DFT results

We ran r2SCAN+rVV10 on tetragonal CsNaMg₂As₂ in P4mm, #99 and found that its volume is 29 Å³/atom. We ran PET-MAD (a learned potential that was trained on r2SCAN), at its own relaxed structure and not DFT's on L21 Ru₂TiSn and found that its volume is 15 Å³/atom. We ran rVV10 on monoclinic HfTaS₂Se₂ in Cm, #8 and found that its volume is 23 Å³/atom. When hexagonal Sc₄InGeN₂ in P6̄m2, #187 is calculated with r2SCAN, the volume is 16 Å³/atom. We ran r2SCAN on orthorhombic La₃Mg₄Ir₄ in Immm, #71 and found that its volume is 21 Å³/atom. We ran r2SCAN on monoclinic Pt₂AuS₄ in P2/m, #10 and found that its volume is 19 Å³/atom. We ran PBEsol on CaAuZn2Ge in I4mm and found that its volume is 19 Å³/atom. When monoclinic InGa₅Se₅S in Cm, #8 is calculated with rev-vdW-DF2, the volume is 25 Å³/atom. We ran MACE-MPA-0+D3(BJ) (machine-learned potential) on rhombohedral SrLaNO in R3m, #160 and found that its volume is 18 Å³/atom. We ran r2SCAN on Li3Sn in Fm-3m and found that its volume is 18 Å³/atom. We ran SevenNet-0 (machine-learned potential) on Hf2V3Co in R-3m and found that its volume is 16 Å³/atom. When rhombohedral lithium hexafluoroarsenate in R3̄, #148 is calculated with PET-OMAD-S+D3(BJ) (machine-learned potential), the volume is 12 Å³/atom.